Computed values

Calculations on Ti6SiAs2 (P-62m, #189) with DFT (r2SCAN) yield an energy above hull of 0.0 meV/atom, a cohesive energy of 5.17 eV/atom, a states at Fermi level of 0.31 per eV per atom, an unenhanced Sommerfeld coefficient of 6.66 mJ/(mol K²) and a density of 5.41 g/cm³.
Calculations on PdCu2Ga2 (C2/m, #12) with DFT (r2SCAN) yield an energy above hull of 64 meV/atom, a cohesive energy of 3.78 eV/atom, a states at Fermi level of 0.25 per eV per atom, an unenhanced Sommerfeld coefficient of 2.95 mJ/(mol K²) and a density of 9.21 g/cm³.
With DFT (r2SCAN), we obtain for NiRuP6 (C2/m) an energy above hull of 31 meV/atom, a cohesive energy of 4.37 eV/atom, a states at Fermi level of 0.07 per eV per atom, an unenhanced Sommerfeld coefficient of 1.28 mJ/(mol K²) and a density of 4.63 g/cm³.
With DFT (r2SCAN), we obtain for La2Co2Cu (Immm) an energy above hull of 89 meV/atom, a cohesive energy of 4.25 eV/atom, a states at Fermi level of 0.50 per eV per atom, an unenhanced Sommerfeld coefficient of 5.85 mJ/(mol K²) and a density of 7.65 g/cm³.
With r2SCAN+rVV10, we obtain for Ba2UTiS6 (C2/m) an energy above hull of 30 meV/atom, a cohesive energy of 5.41 eV/atom, a states at Fermi level of 0.35 per eV per atom, an unenhanced Sommerfeld coefficient of 8.3 mJ/(mol K²), a density of 5.06 g/cm³ and a formation energy with spin-orbit coupling of -2.038 eV/atom.
With DFT (r2SCAN), we obtain for Ca2FeIr3Ge4 (P-4m2, #115) an energy above hull of 87 meV/atom, a cohesive energy of 5.13 eV/atom, a states at Fermi level of 0.51 per eV per atom, an unenhanced Sommerfeld coefficient of 12.0 mJ/(mol K²), a density of 9.33 g/cm³ and a formation energy with spin-orbit coupling of -0.544 eV/atom.
With DFT (r2SCAN), we obtain for ScTa2Pt9 (P4/mmm, #123) an energy above hull of 68 meV/atom, a cohesive energy of 6.75 eV/atom, a states at Fermi level of 0.59 per eV per atom, an unenhanced Sommerfeld coefficient of 16.7 mJ/(mol K²), a density of 19.06 g/cm³ and a formation energy with spin-orbit coupling of -0.809 eV/atom.
Calculations on Zr3NiS (Pnma, #62) with DFT (r2SCAN) yield an energy above hull of 82 meV/atom, a cohesive energy of 5.79 eV/atom, a states at Fermi level of 0.74 per eV per atom, an unenhanced Sommerfeld coefficient of 8.80 mJ/(mol K²) and a density of 6.54 g/cm³.
With r2SCAN+rVV10, we obtain for La4IrAsSe2 (P2/m, #10) an energy above hull of 45 meV/atom, a cohesive energy of 5.89 eV/atom, a states at Fermi level of 0.77 per eV per atom, an unenhanced Sommerfeld coefficient of 14.48 mJ/(mol K²), a density of 7.15 g/cm³ and a formation energy with spin-orbit coupling of -1.763 eV/atom.
Calculations on BaHfZnAs3 (P21/m) with r2SCAN+rVV10 yield an energy above hull of 65 meV/atom, a cohesive energy of 4.23 eV/atom, a states at Fermi level of 0.38 per eV per atom, an unenhanced Sommerfeld coefficient of 5.40 mJ/(mol K²), a density of 6.76 g/cm³ and a formation energy with spin-orbit coupling of -0.938 eV/atom.
Calculations on ScZr2Sb (Cmcm, #63) with DFT (r2SCAN) yield an energy above hull of 0.0 meV/atom, a cohesive energy of 5.12 eV/atom, a states at Fermi level of 0.89 per eV per atom, an unenhanced Sommerfeld coefficient of 8.40 mJ/(mol K²), a density of 6.17 g/cm³ and a formation energy with spin-orbit coupling of -0.631 eV/atom.
Calculations on Y3Ga (I-4, #82) with DFT (r2SCAN) yield an energy above hull of 65 meV/atom, a cohesive energy of 4.14 eV/atom, a states at Fermi level of 0.92 per eV per atom, an unenhanced Sommerfeld coefficient of 8.68 mJ/(mol K²) and a density of 4.86 g/cm³.
With DFT (r2SCAN), we obtain for Sr3Co4Ge4 (I-43m) an energy above hull of 84 meV/atom, a cohesive energy of 3.96 eV/atom, a states at Fermi level of 0.27 per eV per atom, an unenhanced Sommerfeld coefficient of 7.0 mJ/(mol K²) and a density of 6.22 g/cm³.
With DFT (r2SCAN), we obtain for VFeZn (P3m1, #156) an energy above hull of 94 meV/atom, a cohesive energy of 3.63 eV/atom, a states at Fermi level of 0.53 per eV per atom, an unenhanced Sommerfeld coefficient of 3.72 mJ/(mol K²) and a density of 7.50 g/cm³.
Calculations on Ce3Os4Ge13 (P4_2mc, #105) with DFT (r2SCAN) yield an energy above hull of 51 meV/atom, a cohesive energy of 5.09 eV/atom, a states at Fermi level of 0.49 per eV per atom, an unenhanced Sommerfeld coefficient of 23.4 mJ/(mol K²), a density of 9.45 g/cm³ and a formation energy with spin-orbit coupling of -0.346 eV/atom.
Calculations on Ge5Te6 (R-3m, #166) with r2SCAN+rVV10 yield an energy above hull of 24 meV/atom, a cohesive energy of 3.25 eV/atom, a states at Fermi level of 0.50 per eV per atom, an unenhanced Sommerfeld coefficient of 13.0 mJ/(mol K²), a density of 6.31 g/cm³ and a formation energy with spin-orbit coupling of -0.037 eV/atom.
With DFT (r2SCAN), we obtain for LaY2Rh2 (Cmcm, #63) an energy above hull of 64 meV/atom, a cohesive energy of 5.29 eV/atom, a states at Fermi level of 0.68 per eV per atom, an unenhanced Sommerfeld coefficient of 8.00 mJ/(mol K²) and a density of 6.81 g/cm³.
With DFT (r2SCAN), we obtain for Ba5Mg4Ag4 (I4/m, #87) an energy above hull of 34 meV/atom, a cohesive energy of 2.36 eV/atom, a states at Fermi level of 0.78 per eV per atom, an unenhanced Sommerfeld coefficient of 23.8 mJ/(mol K²) and a density of 4.75 g/cm³.
With DFT (r2SCAN), we obtain for MnGaAl2 (I4/mmm, #139) an energy above hull of 23 meV/atom, a cohesive energy of 3.49 eV/atom, a states at Fermi level of 0.33 per eV per atom, an unenhanced Sommerfeld coefficient of 3.08 mJ/(mol K²) and a density of 5.07 g/cm³.
Calculations on K2FeIrO6 (Fm-3m) with r2SCAN+U yield an energy above hull of 40 meV/atom, a states at Fermi level of 0.42 per eV per atom, an unenhanced Sommerfeld coefficient of 9.9 mJ/(mol K²), a density of 5.84 g/cm³ and a formation energy with spin-orbit coupling of -1.362 eV/atom.
Calculations on ScPt6Sb (P4/mmm) with DFT (r2SCAN) yield an energy above hull of 60 meV/atom, a cohesive energy of 5.74 eV/atom, a states at Fermi level of 0.40 per eV per atom, an unenhanced Sommerfeld coefficient of 7.52 mJ/(mol K²), a density of 17.16 g/cm³ and a formation energy with spin-orbit coupling of -0.618 eV/atom.
With DFT (r2SCAN), we obtain for Sc2ZnIn (P4/mmm, #123) an energy above hull of 35 meV/atom, a cohesive energy of 3.43 eV/atom, a states at Fermi level of 0.78 per eV per atom, an unenhanced Sommerfeld coefficient of 7.32 mJ/(mol K²) and a density of 5.47 g/cm³.
Calculations on Sr3Pd4Bi2Sb2 (P-3m1, #164) with r2SCAN+rVV10 yield an energy above hull of 73 meV/atom, a cohesive energy of 3.88 eV/atom, a states at Fermi level of 0.29 per eV per atom, an unenhanced Sommerfeld coefficient of 7.5 mJ/(mol K²), a density of 8.07 g/cm³ and a formation energy with spin-orbit coupling of -0.752 eV/atom.
With DFT (r2SCAN), we obtain for La2MnN4 (Pnma, #62) an energy above hull of 0.0 meV/atom, a cohesive energy of 5.48 eV/atom, a states at Fermi level of 0.28 per eV per atom, an unenhanced Sommerfeld coefficient of 4.55 mJ/(mol K²) and a density of 6.43 g/cm³.
Calculations on Ca4RhCu (C2/c) with DFT (r2SCAN) yield an energy above hull of 31 meV/atom, a cohesive energy of 3.15 eV/atom, a states at Fermi level of 0.53 per eV per atom, an unenhanced Sommerfeld coefficient of 7.50 mJ/(mol K²) and a density of 3.22 g/cm³.
With r2SCAN+rVV10, we obtain for Ba6Sb3O (Cmc2_1, #36) an energy above hull of 118 meV/atom, a cohesive energy of 3.95 eV/atom, a states at Fermi level of 0.25 per eV per atom, an unenhanced Sommerfeld coefficient of 5.9 mJ/(mol K²), a density of 4.58 g/cm³ and a formation energy with spin-orbit coupling of -1.491 eV/atom.
With DFT (r2SCAN), we obtain for Na2Tl7 (P-31m) an energy above hull of 22 meV/atom, a cohesive energy of 1.93 eV/atom, a states at Fermi level of 0.37 per eV per atom, an unenhanced Sommerfeld coefficient of 7.92 mJ/(mol K²), a density of 9.49 g/cm³ and a formation energy with spin-orbit coupling of -0.090 eV/atom.
Calculations on LaY3B24 (Cmmm, #65) with DFT (r2SCAN) yield an energy above hull of 11 meV/atom, a cohesive energy of 6.39 eV/atom, a states at Fermi level of 0.10 per eV per atom, an unenhanced Sommerfeld coefficient of 7.0 mJ/(mol K²) and a density of 3.99 g/cm³.
Calculations on Fe2RhPt4Cu (P4mm) with DFT (r2SCAN) yield an energy above hull of 67 meV/atom, a cohesive energy of 5.41 eV/atom, a states at Fermi level of 0.57 per eV per atom, an unenhanced Sommerfeld coefficient of 10.64 mJ/(mol K²), a density of 15.69 g/cm³ and a formation energy with spin-orbit coupling of -0.220 eV/atom.
Calculations on Sc2MoIr5B2 (P4/mbm, #127) with DFT (r2SCAN) yield an energy above hull of 87 meV/atom, a cohesive energy of 6.88 eV/atom, a states at Fermi level of 0.45 per eV per atom, an unenhanced Sommerfeld coefficient of 10.6 mJ/(mol K²), a density of 14.07 g/cm³ and a formation energy with spin-orbit coupling of -0.696 eV/atom.
With DFT (r2SCAN), we obtain for MgTaIr2 (Pmmm, #47) an energy above hull of 52 meV/atom, a cohesive energy of 6.60 eV/atom, a states at Fermi level of 0.46 per eV per atom, an unenhanced Sommerfeld coefficient of 4.32 mJ/(mol K²), a density of 15.77 g/cm³ and a formation energy with spin-orbit coupling of -0.616 eV/atom.
With DFT (r2SCAN), we obtain for La2YZn2Ga2 (R-3m, #166) an energy above hull of 92 meV/atom, a cohesive energy of 3.44 eV/atom, a states at Fermi level of 0.71 per eV per atom, an unenhanced Sommerfeld coefficient of 11.69 mJ/(mol K²) and a density of 6.69 g/cm³.